Computed values

Compound, Symmetry, Case, Theory, Change in net magnetic moment per vacancy [Bohr magnetons]
Be2CaN2, "I4/mcm, #140", neutral N vacancy, r²SCAN+rVV10, 1
AuCa2Si3, "P6/mmm, #191", neutral Ca vacancy, r2SCAN meta-GGA, 0.00
Zr8O2N3, "C2/m, #12", neutral N vacancy, r2SCAN meta-GGA, 0.00
Ag2Y7CaSi6As4, "R3m, #160", neutral Y vacancy, r2SCAN meta-GGA, 0.00